Calculated properties

Sc4PS3 (I4/mmm) was studied in r²SCAN, where its energy above hull equals 0.0 meV/atom, its cohesive energy equals 5.59 eV/atom, its states at Fermi level equals 0.40 per eV per atom, its unenhanced Sommerfeld coefficient equals 7.52 mJ/(mol K²) and its density equals 3.54 g/cm³.